{"formula": "PtCo₄Pd", "sg": "P3m1", "xc": "EAM (force field)", "cell volume V [Å³]": 75.03, "number of formula units Z": 1, "volume per atom [Å³]": 12.51}
{"formula": "GaAl₂Sb₃", "sg": "Cmc2₁", "xc": "r²SCAN+D3(BJ)-ATM", "volume of the conventional unit cell [Å³]": 693.6, "number of atoms in the cell": 24}
{"formula": "Ta₂Au₃", "sg": "Fmmm", "xc": "HISS", "unit-cell volume (Z = 4) [Å³]": 345.6}
{"formula": "P2Se3", "sg": "P21/c", "xc": "PBE+D3(BJ)", "volume of the unit cell [Å³]": 491.3, "number of formula units Z": 4}
{"formula": "Ba₂FeTaO₆", "sg": "P4/mmm", "xc": "MACE-MPA-0 (machine-learned potential)", "remark": "not the ground state", "volume of the conventional unit cell (10 atoms) [Å³]": 139.4, "volume per atom [Å³]": 13.94}
{"formula": "Cu₂Al₂SeS₃", "sg": "C2", "xc": "HSE06+D3", "conventional cell volume [Å³]": 298.2, "number of formula units Z": 2, "volume per atom [Å³]": 18.64}
{"formula": "CaEu₂TeO₆", "sg": "R-3", "xc": "r2SCAN", "unit-cell volume (hexagonal axes) [Å³]": 418.2, "number of atoms in the cell": 30}
{"formula": "rorisite (CaFCl)", "sg": "P4/nmm", "xc": "PBE", "unit cell volume (Z = 2) [Å³]": 106.2}
{"formula": "NiRh₂Te₄", "sg": "Cm", "xc": "MACE-MPA-0 (machine-learned potential)", "cell volume V [Å³]": 309.3, "number of atoms in the cell": 14}
{"formula": "Ca₂AsN₃", "sg": "Cmc2₁", "xc": "r2SCAN", "unit-cell volume (Z = 4) [Å³]": 364.1, "volume per atom [Å³]": 15.17}
{"formula": "HfTa₂Cu", "sg": "P4/mmm", "xc": "BEEF-vdW", "conventional cell volume [Å³]": 71.06, "number of atoms in the cell": 4}
{"formula": "W₂SO₅", "sg": "P4mm", "xc": "MACE-MPA-0 (machine-learned potential)", "remark": "doubtful: it relaxed to a cell whose proportions differ from the given one's by over 8%", "volume of the unit cell (8 atoms) [Å³]": 182.0, "volume per atom [Å³]": 22.75}
{"formula": "testibiopalladite (PdSbTe)", "xc": "PBE", "unit cell volume [Å³]": 293.3, "number of formula units Z": 4}
{"formula": "TiW₅PtAl", "sg": "Pmm2", "xc": "PBEsol", "volume of the conventional unit cell (Z = 1) [Å³]": 122.8, "volume per atom [Å³]": 15.35}
{"formula": "MgTaF₆", "sg": "P-1", "xc": "r2SCAN", "conventional cell volume (8 atoms) [Å³]": 111.6}
{"formula": "In₃ScN₄", "sg": "Pc", "xc": "LDA", "conventional cell volume [Å³]": 238.3, "number of formula units Z": 2}